Computed values

TiH₂ contact on 4H-SiC (000-1) by r2SCAN → interfacial energy γ 0.86 J/m²
Ca₂Ir₄ZnSi₃ (calcium iridium zinc silicide) [P-4m2, no. 115] by r2SCAN → real permittivity ε′ at 633 nm 0.75, ε2 at 633 nm 19